Computed values

| Crystal | Space group | System | Theory | Calculated lowest direct band-gap energy E_dir [eV] | measured |
|---|---|---|---|---|---|
| PbTe | Fm-3m, No. 225 | on the lattice of BaTe | HSE06@PBE | 1.403 | unstrained PbTe (rocksalt, Fm-3m): smallest direct gap = 0.32 eV (300 K) |